First-principles data

Q: What does r2SCAN+rVV10 give for BiSn3S6 (P21/m)?
A: The number of 3p electrons per sulfur atom in filled states is 4.6 and the mean energy of the filled sulfur 3p states measured from the Fermi level is -3.47 eV.

Task: estimate the r2SCAN+rVV10 result for lead(II) oxalate (P-1).
Answer: number of 2p electrons per oxygen atom in filled states 4.7 and occupied O 2p band centre relative to the VBM -3.70 eV

Q: What does r²SCAN give for Ag7SbSe6 (R3)?
A: The number of 4d electrons per silver atom in filled states is 9.8, the mean energy of the filled silver 4d states measured from the Fermi level is -3.83 eV, the number of 5s electrons per antimony atom in filled states is 1.6, the mean energy of the filled antimony 5s states measured from the Fermi level is -9.68 eV, the number of 5p electrons per antimony atom in filled states is 2.5 and the number of 4p electrons per selenium atom in filled states is 4.7.

Q: What does r²SCAN give for Y2CoCu3Ga4 (P-4m2)?
A: The number of 4d electrons per yttrium atom in filled states is 2.1, the mean energy of the filled yttrium 4d states measured from the Fermi level is -2.35 eV, the number of 3d electrons per cobalt atom in filled states is 7.8, the mean energy of the filled cobalt 3d states measured from the Fermi level is -2.07 eV, the number of 3d electrons per copper atom in filled states is 9.7 and the mean energy of the filled copper 3d states measured from the Fermi level is -3.48 eV.

Q: What does r²SCAN give for La3Au2Zn4 (C2/m)?
A: The number of 5d electrons per lanthanum atom in filled states is 2.6, the mean energy of the filled lanthanum 5d states measured from the Fermi level is -2.18 eV, the number of 4f electrons per lanthanum atom in filled states is 0.2, the mean energy of the filled lanthanum 4f states measured from the Fermi level is -1.55 eV, the number of 5d electrons per gold atom in filled states is 9.6 and the mean energy of the filled gold 5d states measured from the Fermi level is -4.94 eV.

Q: What does r2SCAN+U give for Sr2Cu(AsO4)2 (C2/m)?
A: The number of 2p electrons per oxygen atom in filled states is 5.1 and the occupied O 2p band centre relative to the VBM is -2.27 eV.

Q: What does r²SCAN give for Ag2Nb3AsS6 (Amm2)?
A: The number of 4d electrons per silver atom in filled states is 9.8, the mean energy of the filled silver 4d states measured from the Fermi level is -3.77 eV, the number of 4d electrons per niobium atom in filled states is 4.1, the number of 4s electrons per arsenic atom in filled states is 1.9, the mean energy of the filled arsenic 4s states measured from the Fermi level is -9.72 eV and the number of 4p electrons per arsenic atom in filled states is 3.5.

Q: What does r²SCAN give for SrCa14La (P4/mmm)?
A: The number of 5d electrons per lanthanum atom in filled states is 3.0, the mean energy of the filled lanthanum 5d states measured from the Fermi level is -0.68 eV and the number of 4f electrons per lanthanum atom in filled states is 0.040.

Task: estimate the r²SCAN result for Pd5Cu4Au4 (I4/m).
Answer: number of 4d electrons per palladium atom in filled states 9.4, mean energy of the filled palladium 4d states measured from the Fermi level -2.36 eV, number of 3d electrons per copper atom in filled states 9.8, mean energy of the filled copper 3d states measured from the Fermi level -2.12 eV, number of 5d electrons per gold atom in filled states 9.7 and mean energy of the filled gold 5d states measured from the Fermi level -4.31 eV

Q: What does r²SCAN give for YbRu2O6 (P-31m)?
A: The number of 5d electrons per ytterbium atom in filled states is 1.0, the occupied Yb 5d band centre relative to the VBM is -4.54 eV, the number of 4f electrons per ytterbium atom in filled states is 13.2, the occupied Yb 4f band centre relative to the VBM is -1.59 eV, the number of 4d electrons per ruthenium atom in filled states is 5.7 and the occupied Ru 4d band centre relative to the VBM is -4.30 eV.

Task: estimate the r²SCAN result for Ba6Ru3O12Cl2 (P-3m1).
Answer: number of 5p electrons per barium atom in filled states 5.9, occupied Ba 5p band centre relative to the VBM -12.17 eV, number of 4d electrons per ruthenium atom in filled states 5.7, occupied Ru 4d band centre relative to the VBM -4.40 eV, number of 2p electrons per oxygen atom in filled states 5.0 and occupied O 2p band centre relative to the VBM -3.34 eV

Q: What does r²SCAN give for YRuGa2 (P21/m)?
A: The number of 4p electrons per gallium atom in filled states is 2.1 and the mean energy of the filled gallium 4p states measured from the Fermi level is -2.93 eV.